Calculated properties

GaGeI₃ (space group No. 63) / r2SCAN+rVV10 / valence-band separation Ev1 − Ev2 0.26 eV